formula & space group & case & theory & remark & result \\
\hline
Pt2Ge3 & No. 11 & - & r2SCAN & metallic, and in good metals electrons carry most of the heat & bulk-to-shear modulus ratio 2.69; longitudinal sound velocity vL 4.04 km s⁻¹; transverse speed of sound 2.01 km s⁻¹; average sound velocity 2.26 km s⁻¹; Debye temperature (ΘD) 256 K; minimum phonon thermal conductivity 0.65 W/(m K) \\
TlFeOsO6 & No. 149 & - & r2SCAN+U & - & volume-normalized absorption cross section of a small nanosphere in water (400–700 nm) 14 μm²/μm³; volume-normalized absorption cross section of a small nanosphere in water (700–1350 nm) 6.4 μm²/μm³ \\
LuCuO3 & No. 62 & at T = 300 K & r2SCAN & - & cubic anharmonicity of the forces at classical thermal amplitudes as a percentage of the harmonic term 16; 100 × τ_4ph⁻¹/τ_total⁻¹ for heat-carrying modes 5; percentage of lattice thermal conductivity from wave-like tunnelling 4 \\
Pb2Ti3O8 & C2/m & - & HSE06 & - & calculated minimum vertical gap between the valence and conduction bands 3.34 eV; calculated band gap including spin-orbit coupling 3.05 eV; D_calc 6.18 g/cc; signed distance to the hull of all other phases (positive above) 13 meV per atom \\
ScAl3N4 & Amm2 & -1% biaxial strain in the (010) plane & HSE06 & - & calculated bandgap energy 4.2 eV \\
La2YScTe4 & P2/m & - & r2SCAN+rVV10 & - & cell volume per atom 30 Å³ per atom \\
Rb3Co2H9 & P63/mmc & - & r2SCAN+SOC & - & spin splitting ΔEVB 0.00 meV; valence-band spin-splitting constant 0.00 eV Å; conduction-band spin splitting 0.00 meV; conduction-band spin-splitting coefficient α 0.00 eV Å \\
Si/Sn0.125Si0.875, (001) orientation, at the in-plane lattice constant of Sn0.125Si0.875 & - & - & HSE06+SOC & - & VBO (Si − Sn0.125Si0.875) -0.162 eV; calculated band gap Eg of Si 0.708 eV; calculated band gap Eg of Sn0.125Si0.875 0.829 eV \\